Simulation summary

Calculations on triclinic ordered Hf1.5Zr1.5O (P1, triclinic) with r2SCAN yield an average distance from Hf to its 2 nearest neighbors of 2.231 Å.